Simulation summary

r2SCAN+rVV10 shifted to the HSE06 gap predicts that K2TaBr6 in P21/c, monoclinic has a refractive index n along [010] at λ = 589 nm of 1.83, a principal refractive index at 589 nm (axis close to the bc-plane normal) of 1.85 and a n (λ = 589 nm, E at 5° to c) of 1.88.